Calculated properties

Crystal; Symmetry; System; Theory; 589 nm reflectivity [%]; Refractive index at a wavelength of 589 nm; Im(ñ) at 589 nm; Refractive index at a wavelength of 193 nm; Im(ñ) at 193 nm
Ir2SnGe (iridium tin germanide); No. 187; m/n superlattice, m = 3, n = 3; PBEsol; 60.28; 2.131; 3.415; 1.720; 2.559